Computed values

r2SCAN meta-GGA predicts that OsRuAs₄ in P2/m has a volume of 17 Å³/atom.

HSE06 hybrid DFT predicts that Nd₂LiHO₃ in Immm (remark: 4f levels left out) has a computed band gap of 3.1 eV.

G0W0 from r2SCAN predicts that zinc(II) iodide in I4̄2d (start: r²SCAN) has a least direct gap by G0W0 from r2SCAN of 4.74 eV and an excess of the least direct gap over the band gap by G0W0 from r2SCAN of 0.00 eV. Experiment gives ZnI2 (I41/acd) a band gap of 4.75 eV.

r2SCAN meta-GGA predicts that Au₂Cu₃O₆ in C2 has a Young's modulus of 67 GPa.